DFT results

At the LDA level, Cu$_{3}$AgCl$_{4}$ in P$\bar{4}$3m shows a cell volume of 156.2 Å³ and a number of formula units Z of 1. At the r2SCAN level, Sr2LaCu4 in R-3m shows a cell volume (hexagonal axes, 21 atoms) of 559.4 Å³. According to PET-OMat-S (machine-learned potential), Ta$_{3}$CN$_{2}$ in Amm2 has a cell volume of 140.9 Å³, a number of formula units Z of 2 and a volume per atom of 11.74 Å³. At the PBEsol level, TiIrPt2 in P4/mmm shows a cell volume (Z = 1) of 58.02 Å³. At the PET-OMat-S (machine-learned potential) level, WNbCo$_{3}$Al$_{3}$ in P4mm shows a cell volume of 110.5 Å³, a number of formula units Z of 1 and a volume per atom of 13.81 Å³. At the PBEsol level, Na2TiWN4 in I-4 shows a cell volume of 234.9 Å³ and a number of formula units Z of 2. At the PW91 level, argutite (GeO$_{2}$) shows a cell volume (Z = 2) of 59.93 Å³. At the r2SCAN level, Ca$_{6}$NAsBi$_{2}$ in Fm$\bar{3}$m shows a cell volume (40 atoms) of 1116 Å³.